DFT results

[r2SCAN] Pd4Au2Bi3 (C2/m, #12): average interband ε₂ between 800 and 2500 nm = 51
[r2SCAN] Zr2Ru12P7 (P-6, #174): average interband ε₂ between 800 and 2500 nm = 31
[r2SCAN] SrRhAs2 (Imm2, #44): average interband ε₂ between 800 and 2500 nm = 13
[r2SCAN] ordered ZrFeRhGa0.5Al0.5 (P-4m2, #115): average interband ε₂ between 800 and 2500 nm = 33
[r2SCAN] TaIr (P21/m, #11): average interband ε₂ between 800 and 2500 nm = 24
[r2SCAN] Y5ScZn6 (Cmmm, #65): average interband ε₂ between 800 and 2500 nm = 14
[r2SCAN] Ba2Pt2Ag (Immm, #71): average interband ε₂ between 800 and 2500 nm = 17
[r2SCAN] CaCo2Si3 (Cmcm): average interband ε₂ between 800 and 2500 nm = 29
[r2SCAN+rVV10] TiNiBi (Pmma, #51): average interband ε₂ between 800 and 2500 nm = 28
[r2SCAN] Rh4Sn3Sb (Pm, #6): average interband ε₂ between 800 and 2500 nm = 19
[r2SCAN] Ba2Pd6Bi (C2/m, #12): average interband ε₂ between 800 and 2500 nm = 25
[r2SCAN] Ti5Ta5Si6 (Amm2, #38): average interband ε₂ between 800 and 2500 nm = 36
[r2SCAN] DyRu2P2 (I4/mmm, #139): average interband ε₂ between 800 and 2500 nm = 22
[r2SCAN] niobium monoboride (Pnma, #62): average interband ε₂ between 800 and 2500 nm = 35